Calculated properties

Calculations on monoclinic AgPb(SeO3)2 in C2/c, #15 with r2SCAN yield an E_hull of 58 meV/atom, a cohesion energy of 3.59 eV per atom, a ρ of 5.77 g cm⁻³ and a SOC-corrected formation energy of -0.778 eV per atom.